Simulation summary

VTlRb2I6 [R-3, #148] / r²SCAN+U+rVV10 / atomic volume: 42.0 Å³/atom
Cs2Te2 [Pbam, #55] / r2SCAN meta-GGA / atomic volume: 45.9 Å³/atom